Compound & Symmetry & Case & Theory & Remark & Highest zone-center phonon frequency [cm-1] \\
\hline
Mg2Cd4S3Se3 & Cm & on the lattice of Mg2Pb4S3Se3 & DFT (PBEsol) & without LO-TO splitting & 306 \\
CsNaHgTe2 & I-4m2, #119 & - & DFT (PBEsol) & without LO-TO splitting & 198 \\
PbSnS2 & R3m, #160 & - & SevenNet-0 (machine-learned potential) & without LO-TO splitting & 224 \\
Zr5GaSn3 & P63/mcm & - & r2SCAN meta-GGA & without LO-TO splitting & 247 \\